First-principles data

trigonal ordered W$_{0.5}$Mo$_{0.5}$S$_{2}$ (P-3m1), F dopant on a S site, Wyckoff 2d, x = 1/3, y = 2/3, z = 0.31 by r2SCAN+rVV10 with HSE06 band edges -> acceptor ionization energy (0/−) 1.26 eV, E$_{CBM}$ - E(0/−) 0.09 eV
monoclinic potassium trimolybdate (K$_{2}$Mo$_{3}$O$_{10}$) (C2/c) by PBE0 -> unit-cell edge length a 14.214 Å, unit cell dimension b 8.267 Å, cell parameter along the c axis 8.819 Å, ∠(a, c) 98.79 deg
monoclinic K$_{2}$Cd$_{3}$SnP$_{4}$ (Cm) by HSE06 -> computed energy band gap 0.14 eV
orthorhombic ZnCd$_{2}$Te$_{3}$ (Cmc2$_{1}$) by r2SCAN -> hole conductivity effective mass (directional harmonic mean) 0.256 m_0
amorphous Ge24Sb17Si14Se22.5Te22.5 by a learned potential -> density 4.730 g/cm3, total atomic number density 32.173 atoms/nm³, MCN 3.043
MnPd3O8 (R-3m) by r2SCAN+SOC -> anisotropy constant K -0.18 MJ/m³, magnetocrystalline anisotropy energy -0.16 meV per magnetic atom
ceria (CeO2) (Fm-3m), C on O's site by r2SCAN with HSE06 band edges (remark: further charges may be stable) -> number of unpaired electrons (q = 0) 2, number of unpaired electrons (q = -1) 1, number of unpaired electrons (q = -2) 0.00
triclinic C$_{12}$H$_{26}$N$_{8}$O$_{10}$Pt (P-1) by r2SCAN+rVV10 -> cohesive energy E$_{c}$ including the spin-orbit interaction 4.35 eV/atom
hexagonal Y$_{3}$Mg$_{3}$RhCu$_{2}$ (P-62m) by r2SCAN -> minimum magnesium–rhodium bond distance d$_{min}$ 2.72 Å, minimum magnesium–copper bond distance d$_{min}$ 2.83 Å, minimum yttrium–rhodium bond distance d$_{min}$ 2.97 Å
monoclinic RbBaAsS$_{4}$ (P2$_{1}$/m) by r2SCAN+rVV10 -> bulk modulus K 18 GPa
orthorhombic Ta$_{3}$W (Immm) by r2SCAN -> modulus of rigidity (G) 81 GPa, tensile modulus 217 GPa
Mg3HgO4 (Pmn21), at 300 K by r2SCAN -> wavenumber below which modes carry 50% of the heat in a polycrystal with 100 nm grains 172 cm-1, wavenumber below which modes carry 90% of the heat in a polycrystal with 100 nm grains 283 cm-1
rhombohedral LiGaSiO$_{4}$ (R3) by r2SCAN -> bulk-to-shear modulus ratio 2.24, speed of longitudinal sound waves 6.73 km/s, transverse wave speed c$_{T}$ 3.56 km/s, mean sound speed 3.98 km/s, Debye temperature 523 K, theoretical minimum κ$_{L}$ 1.5 W m⁻¹ K⁻¹
Sr2Ir2In (C2/c), (101) surface by r2SCAN -> work function φ 3.34 eV
monoclinic MgTeO$_{4}$ (P2/c) by r2SCAN -> average on-site IFC (Mg) 159 N/m, average on-site IFC (Te) 747 N/m, average on-site IFC (O) 259 N/m
LiMnP4O12 (P1) by HSE06 -> max abs(m) in Mn atomic spheres 3.32 μ_B
monoclinic Y$_{4}$S$_{4}$TeSe (C2/m) by PET-OMat-S (machine-learned potential) -> Voigt–Reuss–Hill shear modulus 23.20 GPa, Hill-averaged Young's modulus 59.60 GPa, max. Γ phonon freq. (computed cell) 307.9 cm-1, mixing energy relative to Y$_{2}$S$_{2}$Se and Y$_{2}$S$_{2}$Te in the Immm structure 10.89 meV/atom, Poisson's ratio from the Hill-averaged bulk and shear moduli 0.284, longitudinal wave speed c$_{L}$ in a polycrystal 4.424 km/s
monoclinic scandium tantalate (ScTaO$_{4}$) (C2/c) by r2SCAN -> energy separation between the two highest valence bands 0.15 eV
triclinic barium cadmium pyrophosphate (BaCdP$_{2}$O$_{7}$) (P-1), neutral P-on-Cd antisite, 44-atom supercell by r2SCAN -> net spin magnetization integrated over the cell 1 μ_B, maximum local spin moment 0.264 μ_B
tetragonal Lu$_{5}$Sn$_{3}$O (I4/mcm) by r2SCAN (remark: metallic, and in good metals electrons carry most of the heat) -> bulk-to-shear modulus ratio 1.49, speed of longitudinal sound waves 3.84 km/s, transverse wave speed c$_{T}$ 2.29 km/s, mean sound speed 2.53 km/s, Debye temperature 262 K, theoretical minimum κ$_{L}$ 0.57 W m⁻¹ K⁻¹
Ag3(NO3)2(N3) (Cmc21), (010) surface, ending in N over NO4 by r2SCAN -> E − E$_{VBM}$ of occupied surface states 0.38 eV, isotropic surface stress f (tensile positive) 0.1 N/m
rhombohedral Zr$_{3}$FeCo$_{8}$ (R3m) by r2SCAN -> saturation magnetic polarisation J$_{s}$ 0.92 T, spin polarisation P(E$_{F}$) -22 %
orthorhombic TaW$_{3}$(010) surface (Immm), slab thickness = 6.7 Å by HISS (remark: doubtful) -> D(E) averaged from about 0.2 eV below to about 0.2 eV above E$_{F}$ 0.668 states/eV per atom
cubic CrCoRuAl (F-43m) by r2SCAN -> dE_g/dP 2.3 meV/GPa, computed band-gap deformation potential dE_g/d ln V -0.47 eV, computed derivative of the smallest direct gap with respect to ln V -0.47 eV, d ln M/d ln V 1.74, hydrostatic bulk modulus 200 GPa